Simulation summary

Task: estimate the vdW-DF-cx result for rock salt europium sulphide.
Answer: volume of the conventional unit cell 190.4 Å³, number of formula units Z 4 and volume per atom 23.80 Å³

Q: What does PET-OMAD-S (machine-learned potential) give for SnGe₃C₄ (space group #166)?
A: The volume of the conventional unit cell (hexagonal axes) is 637.4 Å³ and the number of formula units Z is 6.

Task: estimate the HSE03 result for CdZn₃O₂S₂ (space group #5).
Answer: volume of the conventional unit cell 265.0 Å³, number of formula units Z 2 and volume per atom 16.56 Å³

Q: What does PBE give for Co3NiN (space group Pm-3m)?
A: The volume of the conventional unit cell (Z = 1) is 51.40 Å³ and the volume per atom is 10.28 Å³.

Task: estimate the r²SCAN result for CdSc₂O₄ (space group #160).
Answer: volume of the conventional unit cell (hexagonal axes, Z = 3) 279.1 Å³

Q: What does PBE+rVV10L give for boron nitride (BN) (space group #42)?
A: The volume of the conventional unit cell (Z = 4) is 74.85 Å³.

Q: What does r2SCAN+D3(BJ) give for MoNbSe₄ (space group #164)?
A: The volume of the conventional unit cell is 255.2 Å³ and the number of atoms in the cell is 12.

Q: What does PBEsol give for calciotantite (Ta₄CaO₁₁)?
A: The volume of the conventional unit cell is 409.9 Å³ and the number of formula units Z is 2.

Task: estimate the PBE result for ScLu₂GdO₆ (space group #2).
Answer: volume of the conventional unit cell (Z = 2) 281.6 Å³ and volume per atom 14.08 Å³

Task: estimate the r²SCAN result for trivanadium heptaoxide (V₃O₇) (space group #1).
Answer: volume of the conventional unit cell (10 atoms) 111.9 Å³

Q: What does r2SCAN+D4 give for Hg7Al2Cl8 (space group P-1)?
A: The volume of the conventional unit cell is 466.1 Å³ and the number of atoms in the cell is 17.

Q: What does mBEEF give for LiKCsSb (space group #11)?
A: The volume of the conventional unit cell is 311.5 Å³, the number of formula units Z is 2 and the volume per atom is 38.93 Å³.

Q: What does PET-OMat-S (machine-learned potential) give for CrTiSb (space group #189)?
A: The volume of the conventional unit cell (9 atoms) is 158.5 Å³ and the volume per atom is 17.61 Å³.

Task: estimate the vdW-DF-cx result for alpha-lithium metagallate (space group #166).
Answer: volume of the conventional unit cell (hexagonal axes) 109.9 Å³ and number of formula units Z 3

Q: What does r2SCAN+rVV10 give for Ga₂Sr₃Sb₄ (space group #15)?
A: The volume of the conventional unit cell is 1162 Å³, the number of formula units Z is 4 and the volume per atom is 32.29 Å³.

Q: What does MACE-MPA-0 (machine-learned potential) give for GaInO₃ (space group #62)?
A: The volume of the conventional unit cell (20 atoms) is 218.6 Å³.

Q: What does r²SCAN give for AgGaSe₂O₈ (space group #12)?
A: The volume of the conventional unit cell is 319.0 Å³ and the number of formula units Z is 2.

Task: estimate the PBEsol result for Pb₃SSeTe (space group #156).
Answer: volume of the conventional unit cell (6 atoms) 174.2 Å³

Task: estimate the PBEsol result for NaSnN (space group P63mc).
Answer: volume of the conventional unit cell (Z = 2) 104.0 Å³

Task: estimate the r2SCAN+rVV10 result for InGeAsS (space group #186).
Answer: volume of the conventional unit cell (Z = 2) 201.1 Å³

Q: What does HSE06 give for Hg8N4I3Cl (space group P-3m1)?
A: The volume of the conventional unit cell (16 atoms) is 447.5 Å³.

Q: What does MACE-MPA-0 (machine-learned potential) give for PdRb₂O₂ (space group #36)?
A: The volume of the conventional unit cell is 392.0 Å³ and the number of atoms in the cell is 20.

Q: What does r²SCAN give for Tc₂ThSi₂ (space group #139)?
A: The volume of the conventional unit cell is 177.9 Å³, the number of atoms in the cell is 10 and the volume per atom is 17.79 Å³.

Task: estimate the r²SCAN result for Sn₂Rh₄Ni₂B (space group #139).
Answer: volume of the conventional unit cell (18 atoms) 244.6 Å³